Calculated properties

## LiAlSi (space group F-43m), (311) surface
r²SCAN results
remark: perhaps lowered by a distortion
specific surface energy: 0.70 J/m2

## Cd2OSe(1 1 0) surface (space group I-42d, no. 122)
r²SCAN results
specific surface energy: 0.54 J/m2

## Li3SrMnN3(10-11) surface (space group R-3, no. 148), Li-terminated, with N beneath
r²SCAN results
specific surface energy: 1.11 J/m2

## V6CoRh(2 0 1) surface (space group Pm-3, no. 200)
r²SCAN results
specific surface energy: 2.91 J/m2

## Si2Te(0 1 0) surface (space group Cmcm, no. 63), Te-terminated, with Si beneath
r2SCAN+rVV10 results
specific surface energy: 0.17 J/m2

## LaRuSi2 (space group P21/m), (010) surface, 10.2 Å film
PET-MAD-S 1.6 (machine-learned potential) results
specific surface energy: 1.48 J/m2

## Re6OsIr(0001) surface (space group P-6m2, no. 187)
r²SCAN results
specific surface energy: 2.94 J/m2

## ZnGa2GeP4(1 0 5) surface (space group I-42m, no. 121)
r²SCAN results
remark: may be polar
specific surface energy: 0.98 J/m2

## ZnAs2Cl2(0 0 1) surface (space group P2/m, no. 10)
r2SCAN+rVV10 results
specific surface energy: 0.11 J/m2

## Mn7O8(2 1 0) surface (space group Fm-3m, no. 225)
r2SCAN+U results
specific surface energy: 1.11 J/m2

## Sc5SiTe4(0 0 1) surface (space group I4/m, no. 87), Sc5SiTe4-terminated, with Sc5SiTe4 beneath
r²SCAN results
specific surface energy: 0.45 J/m2

## Si2O(BO3)2 (space group P321), (0001) surface
r²SCAN results
remark: may be polar
specific surface energy: 1.09 J/m2

## YPdZn (space group Pnma), (001) surface, ending in Y over Pd
r²SCAN results
specific surface energy: 1.49 J/m2

## ZrNb3Fe8 (space group P-3m1), (0001) surface
r²SCAN results
specific surface energy: 2.42 J/m2

## Ni4Cu3Zn(1 0 0) surface (space group I4/mmm, no. 139), film 5.9 angstroms in thickness
GGA-PBEsol results
specific surface energy: 2.10 J/m2

## Zr10Al6O(10-10) surface (space group P-31m, no. 162), terminated by 2 Al, with 2 Zr beneath
r²SCAN results
specific surface energy: 1.77 J/m2

## Y10In3Bi3(10-10) surface (space group P-62m, no. 189)
GGA-PBEsol results
specific surface energy: 1.11 J/m2

## Be27PoS26(01-11) surface (space group P3m1, no. 156)
r²SCAN results
specific surface energy: 0.79 J/m2

## LaBeB3O7(1 0 -1) surface (space group Pc, no. 7)
r²SCAN results
remark: may be polar
specific surface energy: 1.45 J/m2

## Ba2Lu2O5(2 1 1) surface (space group Ima2, no. 46)
r²SCAN results
specific surface energy: 0.98 J/m2

## AgAu3Bi2(20-25) surface (space group R-3m, no. 166)
r2SCAN+rVV10 results
specific surface energy: 0.97 J/m2

## SnS (space group P213), (201) surface
r2SCAN+rVV10 results
specific surface energy: 0.46 J/m2

## ThSn2N(0 0 1) surface (space group P4/nmm, no. 129), alternative termination
r2SCAN+rVV10 results
specific surface energy: 1.00 J/m2

## Sc6Ru5Sn(0 0 1) surface (space group Immm, no. 71), film 20.3 angstroms in thickness
GGA-PBEsol results
specific surface energy: 2.23 J/m2